{"compound": "Sc4In2O", "space_group": "I4/mmm", "method": "r2SCAN, for its lowest face", "surface energy [J/m²]": 0.77, "workfunction ϕ [eV]": 3.62}
{"compound": "auricupride (AuCu3)", "method": "r2SCAN, for its lowest face", "surface energy [J/m²]": 1.33, "workfunction ϕ [eV]": 4.89}